Simulation summary

compound  symmetry  method  result
BaAlGeF  P4/nmm, No. 129  DFT (r2SCAN)  energy above hull 0.0 meV/atom; cohesive energy 4.50 eV/atom; states at Fermi level 0.12 per eV per atom; unenhanced Sommerfeld coefficient 1.08 mJ/(mol K²); density 4.81 g/cm³
Hg2NbBr5  I4mm  r²SCAN+rVV10  energy above hull 118 meV/atom; cohesive energy 2.64 eV/atom; states at Fermi level 0.22 per eV per atom; unenhanced Sommerfeld coefficient 4.08 mJ/(mol K²); density 5.78 g/cm³; formation energy with spin-orbit coupling -0.665 eV/atom
La2RhZn  P2/m  DFT (r2SCAN)  energy above hull 73 meV/atom; cohesive energy 4.21 eV/atom; states at Fermi level 0.65 per eV per atom; unenhanced Sommerfeld coefficient 6.12 mJ/(mol K²); density 7.39 g/cm³
TlCe2S6  Immm  r²SCAN+rVV10  energy above hull 0.0 meV/atom; cohesive energy 4.78 eV/atom; states at Fermi level 0.52 per eV per atom; unenhanced Sommerfeld coefficient 11.07 mJ/(mol K²); density 4.97 g/cm³; formation energy with spin-orbit coupling -1.488 eV/atom
ScRhBi2 intermetallic  P4/nmm, No. 129  DFT (r2SCAN)  energy above hull 136 meV/atom; cohesive energy 3.97 eV/atom; states at Fermi level 0.52 per eV per atom; unenhanced Sommerfeld coefficient 4.88 mJ/(mol K²); density 10.19 g/cm³; formation energy with spin-orbit coupling -0.418 eV/atom
Mg16PdAl12 intermetallic  Cm, No. 8  DFT (r2SCAN)  energy above hull 21 meV/atom; cohesive energy 2.65 eV/atom; states at Fermi level 0.32 per eV per atom; unenhanced Sommerfeld coefficient 22.0 mJ/(mol K²); density 2.43 g/cm³
Y2AuGa3 intermetallic  Fmmm, No. 69  DFT (r2SCAN)  energy above hull 29 meV/atom; cohesive energy 4.18 eV/atom; states at Fermi level 0.44 per eV per atom; unenhanced Sommerfeld coefficient 6.24 mJ/(mol K²); density 7.77 g/cm³; formation energy with spin-orbit coupling -0.832 eV/atom
Co2NiPt intermetallic  P4/mmm, No. 123  DFT (r2SCAN)  energy above hull 16 meV/atom; cohesive energy 5.05 eV/atom; states at Fermi level 0.67 per eV per atom; unenhanced Sommerfeld coefficient 6.28 mJ/(mol K²); density 12.81 g/cm³; formation energy with spin-orbit coupling -0.098 eV/atom
NaPu2F8 (sodium plutonium fluoride)  P-1, No. 2  DFT (r2SCAN)  energy above hull 0.0 meV/atom; cohesive energy 5.20 eV/atom; states at Fermi level 0.66 per eV per atom; unenhanced Sommerfeld coefficient 17.2 mJ/(mol K²); density 7.28 g/cm³; formation energy with spin-orbit coupling -3.875 eV/atom
Pd2CuIn intermetallic  Fm-3m, No. 225  DFT (r2SCAN)  energy above hull 22 meV/atom; cohesive energy 4.04 eV/atom; states at Fermi level 0.37 per eV per atom; unenhanced Sommerfeld coefficient 3.52 mJ/(mol K²); density 10.64 g/cm³
Ti2MoS4 (titanium molybdenum sulfide)  C2/m, No. 12  DFT (r2SCAN)  energy above hull 81 meV/atom; cohesive energy 5.14 eV/atom; states at Fermi level 0.33 per eV per atom; unenhanced Sommerfeld coefficient 5.53 mJ/(mol K²); density 4.42 g/cm³
Mg3RhGa4 intermetallic  C2/m, No. 12  DFT (r2SCAN)  energy above hull 103 meV/atom; cohesive energy 3.01 eV/atom; states at Fermi level 0.29 per eV per atom; unenhanced Sommerfeld coefficient 5.44 mJ/(mol K²); density 5.22 g/cm³
VCoPd intermetallic  C2/m, No. 12  DFT (r2SCAN)  energy above hull 45 meV/atom; cohesive energy 4.66 eV/atom; states at Fermi level 0.53 per eV per atom; unenhanced Sommerfeld coefficient 3.75 mJ/(mol K²); density 9.28 g/cm³
Rb4Cu3Cl10 (rubidium copper chloride)  I4/mmm, No. 139  r²SCAN+rVV10  energy above hull 15 meV/atom; cohesive energy 3.23 eV/atom; states at Fermi level 0.23 per eV per atom; unenhanced Sommerfeld coefficient 9.0 mJ/(mol K²); density 3.61 g/cm³
Zr4Ru5In intermetallic  P4/mmm, No. 123  DFT (r2SCAN)  energy above hull 23 meV/atom; cohesive energy 6.29 eV/atom; states at Fermi level 0.22 per eV per atom; unenhanced Sommerfeld coefficient 5.3 mJ/(mol K²); density 9.53 g/cm³
MoRh  P4/mmm  DFT (r2SCAN)  energy above hull 9 meV/atom; cohesive energy 5.72 eV/atom; states at Fermi level 0.49 per eV per atom; unenhanced Sommerfeld coefficient 2.32 mJ/(mol K²); density 11.4 g/cm³
Ta4GaSiC2  P-6m2  DFT (r2SCAN)  energy above hull 57 meV/atom; cohesive energy 7.39 eV/atom; states at Fermi level 0.32 per eV per atom; unenhanced Sommerfeld coefficient 6.08 mJ/(mol K²); density 12.59 g/cm³; formation energy with spin-orbit coupling -0.569 eV/atom
Ca3Ru2Ge7 (calcium ruthenium germanide)  Cmmm, No. 65  DFT (r2SCAN)  energy above hull 103 meV/atom; cohesive energy 4.26 eV/atom; states at Fermi level 0.40 per eV per atom; unenhanced Sommerfeld coefficient 11.2 mJ/(mol K²); density 5.76 g/cm³
La3Rh2PdSn3 intermetallic  P-62m, No. 189  DFT (r2SCAN)  energy above hull 20 meV/atom; cohesive energy 5.01 eV/atom; states at Fermi level 0.49 per eV per atom; unenhanced Sommerfeld coefficient 10.44 mJ/(mol K²); density 8.60 g/cm³; formation energy with spin-orbit coupling -0.943 eV/atom
Ca2Ni3PtP4  P-4m2  DFT (r2SCAN)  energy above hull 90 meV/atom; cohesive energy 4.62 eV/atom; states at Fermi level 0.49 per eV per atom; unenhanced Sommerfeld coefficient 11.5 mJ/(mol K²); density 6.39 g/cm³; formation energy with spin-orbit coupling -0.881 eV/atom
Sr4CuAgN2 (strontium copper silver nitride)  Amm2, No. 38  DFT (r2SCAN)  energy above hull 104 meV/atom; cohesive energy 3.38 eV/atom; states at Fermi level 0.09 per eV per atom; unenhanced Sommerfeld coefficient 1.76 mJ/(mol K²); density 4.82 g/cm³
Ca2Au4AlSi3  P-4m2  DFT (r2SCAN)  energy above hull 11 meV/atom; cohesive energy 4.10 eV/atom; states at Fermi level 0.34 per eV per atom; unenhanced Sommerfeld coefficient 8.1 mJ/(mol K²); density 8.54 g/cm³; formation energy with spin-orbit coupling -0.590 eV/atom
ScSnO2 (scandium tin oxide)  R-3m, No. 166  DFT (r2SCAN)  energy above hull 124 meV/atom; cohesive energy 5.88 eV/atom; states at Fermi level 0.10 per eV per atom; unenhanced Sommerfeld coefficient 0.96 mJ/(mol K²); density 5.46 g/cm³; formation energy with spin-orbit coupling -2.633 eV/atom
YNi9In2 intermetallic  P4/mbm, No. 127  DFT (r2SCAN)  energy above hull 4 meV/atom; cohesive energy 4.45 eV/atom; states at Fermi level 0.76 per eV per atom; unenhanced Sommerfeld coefficient 21.5 mJ/(mol K²); density 8.75 g/cm³
SrScPt2Zn2 intermetallic  P-3m1, No. 164  DFT (r2SCAN)  energy above hull 30 meV/atom; cohesive energy 4.22 eV/atom; states at Fermi level 0.69 per eV per atom; unenhanced Sommerfeld coefficient 9.78 mJ/(mol K²); density 8.81 g/cm³; formation energy with spin-orbit coupling -0.848 eV/atom
ScHf3P4 (scandium hafnium phosphide)  P2/c, No. 13  DFT (r2SCAN)  energy above hull 36 meV/atom; cohesive energy 6.06 eV/atom; states at Fermi level 0.35 per eV per atom; unenhanced Sommerfeld coefficient 6.48 mJ/(mol K²); density 8.12 g/cm³; formation energy with spin-orbit coupling -1.471 eV/atom
ZrIrPt2  P4/mmm  DFT (r2SCAN)  energy above hull 29 meV/atom; cohesive energy 7.03 eV/atom; states at Fermi level 0.67 per eV per atom; unenhanced Sommerfeld coefficient 6.32 mJ/(mol K²); density 17.54 g/cm³; formation energy with spin-orbit coupling -0.961 eV/atom
Zr3Co2CuAl3  P-62m  DFT (r2SCAN)  energy above hull 0.0 meV/atom; cohesive energy 5.10 eV/atom; states at Fermi level 0.23 per eV per atom; unenhanced Sommerfeld coefficient 4.95 mJ/(mol K²); density 6.16 g/cm³
Ca2ScAlO  P4/mmm  DFT (r2SCAN)  energy above hull 81 meV/atom; cohesive energy 4.32 eV/atom; states at Fermi level 0.22 per eV per atom; unenhanced Sommerfeld coefficient 2.60 mJ/(mol K²); density 2.76 g/cm³
Ti3CSe3  P21/m  DFT (r2SCAN)  energy above hull 32 meV/atom; cohesive energy 5.40 eV/atom; states at Fermi level 0.29 per eV per atom; unenhanced Sommerfeld coefficient 4.69 mJ/(mol K²); density 5.44 g/cm³
Ca2YRh9 intermetallic  R-3m, No. 166  DFT (r2SCAN)  energy above hull 36 meV/atom; cohesive energy 5.16 eV/atom; states at Fermi level 0.89 per eV per atom; unenhanced Sommerfeld coefficient 25.2 mJ/(mol K²); density 8.84 g/cm³
Ba2NiC2 (barium nickel carbide)  P-3m1, No. 164  DFT (r2SCAN)  energy above hull 0.0 meV/atom; cohesive energy 4.93 eV/atom; states at Fermi level 0.46 per eV per atom; unenhanced Sommerfeld coefficient 5.40 mJ/(mol K²); density 5.20 g/cm³